{"formula": "Ni3Pt", "sg": "Pmmm", "xc": "r²SCAN", "bulk resistivity times mean free path along the axis where the product is largest [×10⁻¹⁶ Ω m²]": 7.02, "spin polarization of the current [%]": 27}
{"formula": "Nb3Ir2Pd", "sg": "P4/mmm", "xc": "r²SCAN", "bulk resistivity times mean free path along the axis where the product is largest [×10⁻¹⁶ Ω m²]": 12.2}
{"formula": "Pd5Ag6", "sg": "C2/m", "xc": "r²SCAN", "bulk resistivity times mean free path along the axis where the product is largest [×10⁻¹⁶ Ω m²]": 19.3}
{"formula": "tetragonal LaNiPdSb2", "sg": "P4/nmm", "xc": "r²SCAN", "bulk resistivity times mean free path along the axis where the product is largest [×10⁻¹⁶ Ω m²]": 39.8}
{"formula": "Tl2CeSnTe4", "sg": "P2/m", "xc": "r²SCAN+rVV10", "bulk resistivity times mean free path along the axis where the product is largest [×10⁻¹⁶ Ω m²]": 167}
{"formula": "orthorhombic Hf6ZrTi", "sg": "Amm2", "xc": "r²SCAN", "bulk resistivity times mean free path along the axis where the product is largest [×10⁻¹⁶ Ω m²]": 16.3}
{"formula": "orthorhombic MgAuAl2", "sg": "Cmcm", "xc": "r²SCAN", "bulk resistivity times mean free path along the axis where the product is largest [×10⁻¹⁶ Ω m²]": 18.6}
{"formula": "Zr3CoRh2", "sg": "Cmmm", "xc": "r²SCAN", "bulk resistivity times mean free path along the axis where the product is largest [×10⁻¹⁶ Ω m²]": 16.7}
{"formula": "monoclinic Y6C2NSe3", "sg": "C2/m", "xc": "r²SCAN", "bulk resistivity times mean free path along the axis where the product is largest [×10⁻¹⁶ Ω m²]": 38.4}
{"formula": "orthorhombic Hf3NiRu2GaAl2", "sg": "Amm2", "xc": "r²SCAN", "bulk resistivity times mean free path along the axis where the product is largest [×10⁻¹⁶ Ω m²]": 31.8}
{"formula": "rhombohedral Sr2Pd3Sn", "sg": "R-3m", "xc": "r²SCAN", "bulk resistivity times mean free path along the axis where the product is largest [×10⁻¹⁶ Ω m²]": 27.3}
{"formula": "monoclinic Sc3Au2Al4", "sg": "C2/m", "xc": "r²SCAN", "bulk resistivity times mean free path along the axis where the product is largest [×10⁻¹⁶ Ω m²]": 21.6}